Simulation summary

With r2SCAN+rVV10, we obtain for SnLiSe2 [Cm, #8] a total magnetic moment of 0.00 μB/formula unit.

Calculations on InCuTlF6 [Imma, #74] with r2SCAN+U yield a total magnetic moment of 0.00 μB/formula unit.

Calculations on BaSiAs2 [I-42d, #122] with HSE06+D3 yield a total magnetic moment of 0.00 μB/formula unit.

Calculations on Ru3VB8 [Pmm2, #25] with DFT (r2SCAN) yield a total magnetic moment of 0.00 μB/formula unit.

With DFT (PBE), we obtain for orthorhombic lanthanum vanadium trioxide (remark: other calculations of this phase find no net moment) a total magnetic moment of 2.0 μB/formula unit.

With r2SCAN+rVV10, we obtain for CuPN2 [I-42d, #122] a total magnetic moment of 0.00 μB/formula unit.

Calculations on Nb4Ga4Sr7BaO24 [P-4, #81] with PBE0 yield a total magnetic moment of 0.00 μB/formula unit.

With rev-vdW-DF2, we obtain for TeSe2 [P-3m1, #164] a total magnetic moment of 0.00 μB/formula unit.

Calculations on Sc12K2Ge3PS11 [Ama2, #40] with DFT (r2SCAN) yield a total magnetic moment of 0.00 μB/formula unit.

Calculations on Heusler AlPt2Sc with DFT (PBE) yield a total magnetic moment of 0.00 μB/formula unit.

Calculations on MnPt2 [C2/m] with DFT (PBEsol) yield a total magnetic moment of 0.00 μB/formula unit.

With DFT (PBEsol), we obtain for CdNi2Y2 [P4/mbm, #127] a total magnetic moment of 0.00 μB/formula unit.

With DFT (PBE), we obtain for alpha-manganese monosulfide (remark: not the ground state) a total magnetic moment of 4.42 μB/formula unit.

Calculations on HfVAsP [Imm2] with vdW-DF-cx yield a total magnetic moment of 0.39 μB/formula unit.

Calculations on SnSr3OS4 [Cmc2_1, #36] with DFT (r2SCAN) yield a total magnetic moment of 0.00 μB/formula unit.

Calculations on PtNi2Co3 [C2/m, #12] with DFT (r2SCAN) yield a total magnetic moment of 7.47 μB/formula unit.

Calculations on PtErSb [P4_2/mmc, #131] with MS-PBEl (remark: another spin order may be lower) yield a total magnetic moment of 2.66 μB/formula unit.

Calculations on Ni5Al4Ru [P3m1, #156] with DFT (r2SCAN) (remark: another spin order may be lower) yield a total magnetic moment of 3.37 μB/formula unit.

With r2SCAN+rVV10, we obtain for Gd3NTe3 [Cmce, #64] a total magnetic moment of 0.00 μB/formula unit.

Calculations on Zn2SiTe4 [I-4, #82] with vdW-DF3-opt2 yield a total magnetic moment of 0.00 μB/formula unit.

With DFT (r2SCAN), we obtain for Mn3CoAs2 [P-4m2] a total magnetic moment of 0.00 μB/formula unit.

Calculations on Zn6BiIO12 [Pa-3, #205] with r2SCAN+rVV10 yield a total magnetic moment of 0.00 μB/formula unit.

Calculations on Nb3BiNa4O12 [R-3, #148] with DFT (r2SCAN) yield a total magnetic moment of 0.00 μB/formula unit.

With DFT (r2SCAN), we obtain for RhEr2Si3 [Fddd, #70] (remark: 4f moments left out) a total magnetic moment of 0.00 μB/formula unit.